CuInGe$_{2}$O$_{6}$ (space group #146) was studied in r²SCAN, where its unit cell volume (hexagonal axes, Z = 3) equals 302.5 Å³. Within r²SCAN, YPt$_{2}$GaSi (space group #129) is found to have a cell volume V of 176.9 Å³ and a number of formula units Z of 2. Within optB86b-vdW, cubic cobaltosic oxide is found to have a unit cell volume of 521.4 Å³, a number of atoms in the cell of 56 and a volume per atom of 9.310 Å³. Li$_{6}$AsBi (space group #187) was studied in GGA-PBEsol, where its conventional cell volume equals 145.3 Å³ and its number of atoms in the cell equals 8. CsTi$_{2}$SeS$_{3}$ (space group #166) was studied in GGA-PBE, where its cell volume (hexagonal axes) equals 1076 Å³, its number of formula units Z equals 6 and its volume per atom equals 25.62 Å³. InAl$_{3}$Sb$_{4}$ (space group #156) was studied in AM05, where its volume of the unit cell equals 246.1 Å³ and its number of formula units Z equals 1. Ni$_{6}$In$_{2}$N (space group #225) was studied in r²SCAN+SOC, where its unit-cell volume (36 atoms) equals 427.1 Å³. Within GGA-PBEsol, KNaIn2Te4 (space group I422) is found to have a cell volume of 506.6 Å³, a number of atoms in the cell of 16 and a volume per atom of 31.66 Å³. LiGe$_{2}$O$_{3}$(OH)$_{3}$ (space group #8) was studied in r²SCAN+rVV10, where its cell volume equals 197.8 Å³, its number of formula units Z equals 2 and its volume per atom equals 8.240 Å³. Cs$_{2}$Ba$_{2}$Cu$_{3}$F$_{12}$ (space group #12) was studied in GGA-PBE, where its unit-cell volume equals 650.9 Å³ and its number of formula units Z equals 2. CdZn$_{3}$S$_{4}$ (space group #156) was studied in PET-MAD-S 1.6 (machine-learned potential), where its volume of the conventional unit cell equals 167.5 Å³, its number of formula units Z equals 1 and its volume per atom equals 20.94 Å³. ThPa$_{2}$Fe (space group #63) was studied in r²SCAN, where its volume of the conventional unit cell equals 369.0 Å³ and its number of formula units Z equals 4. Within SevenNet-l3i5 (machine-learned potential), MgSn$_{3}$PbSe$_{5}$ (space group #8) is found to have a volume of the conventional unit cell of 542.3 Å³ and a number of atoms in the cell of 20. Within MS0, BaPtIrGa2 (space group I-4m2) is found to have a volume of the conventional unit cell (10 atoms) of 205.7 Å³. Within PET-OMat-S (machine-learned potential), La$_{9}$Co$_{2}$Sn$_{3}$ (space group #164) is found to have a volume of the conventional unit cell (Z = 1) of 431.2 Å³ and a volume per atom of 30.80 Å³. SnGe$_{2}$Te$_{3}$ (space group #8) was studied in GGA-PBEsol, where its unit-cell volume equals 335.1 Å³ and its number of formula units Z equals 2. SnGe$_{4}$Te$_{5}$ (space group #8) was studied in GGA-PBEsol, where its unit cell volume equals 539.3 Å³ and its number of formula units Z equals 2. NdIrInAl$_{3}$Ga (space group #69) was studied in GGA-PBEsol (remark: not the ground state), where its unit cell volume (Z = 8) equals 1067 Å³. WSSe (space group P-3m1) was studied in PET-OMAD-S+D3(BJ) (machine-learned potential), where its unit cell volume (Z = 2) equals 106.1 Å³. Lu$_{5}$Ir$_{3}$ (space group #193) was studied in r²SCAN, where its unit cell volume equals 345.1 Å³ and its number of atoms in the cell equals 16. Within r²SCAN, Ca2EuV2O8 (space group R-3m) is found to have a volume of the conventional unit cell (hexagonal axes) of 505.4 Å³ and a number of formula units Z of 3. Within r²SCAN+rVV10, Ti8Mo2NiPd (space group I4/mmm) is found to have a conventional cell volume (Z = 2) of 373.0 Å³ and a volume per atom of 15.54 Å³. Zr$_{2}$Cu$_{2}$Be$_{15}$ (space group #166) was studied in r²SCAN, where its unit-cell volume (hexagonal axes) equals 558.6 Å³, its number of atoms in the cell equals 57 and its volume per atom equals 9.800 Å³. chalcopyrite copper aluminium disulphide was studied in rev-vdW-DF2, where its unit cell volume equals 298.2 Å³, its number of atoms in the cell equals 16 and its volume per atom equals 18.63 Å³. Within PET-MAD-S 1.6 (machine-learned potential), PbHg$_{2}$ZnSe$_{4}$ (space group #6) is found to have a volume of the conventional unit cell of 229.8 Å³ and a number of formula units Z of 1. HfPd$_{2}$Cu (space group #139) was studied in r²SCAN+SOC, where its volume of the conventional unit cell (Z = 2) equals 121.9 Å³ and its volume per atom equals 15.24 Å³. YGaF$_{6}$ (space group #225) was studied in SevenNet-l3i5 (machine-learned potential), where its unit-cell volume equals 555.0 Å³ and its number of formula units Z equals 4. Within PET-OMat-S (machine-learned potential), AgZnGa (space group #156) is found to have a unit cell volume of 50.88 Å³ and a number of atoms in the cell of 3. Ni$_{3}$Si$_{7}$ (space group #229) was studied in r²SCAN, where its volume of the conventional unit cell (40 atoms) equals 520.8 Å³. Within MACE-MPA-0 (machine-learned potential), Mn4FeNi5 (space group P2/m) is found to have a unit cell volume of 111.5 Å³ and a number of atoms in the cell of 10. Li7TaO6 (space group R3) was studied in MACE-MPA-0+D3(BJ) (machine-learned potential), where its unit-cell volume (hexagonal axes) equals 386.8 Å³ and its number of formula units Z equals 3. Within GGA-PBEsol, InAlB$_{2}$N$_{4}$ (space group #6) is found to have a unit cell volume of 71.79 Å³ and a number of formula units Z of 1.